According to r²SCAN, NaCd4As3 (space group R-3m, no. 166) has a magnetic moment of 0.00 μB per formula unit.
According to r²SCAN, CrS2O6 (space group P21/c, no. 14) (remark: another spin order may be lower) has a magnetic moment of 2.01 μB/formula unit.
According to PBEsol, Y6PtCu23Zn6 (space group P3m1, no. 156) has a total magnetic moment per formula unit of 0.00 μB.
At the PBEsol level, IrB (space group P-6m2, no. 187) shows a net magnetic moment of 0.00 μB per formula unit.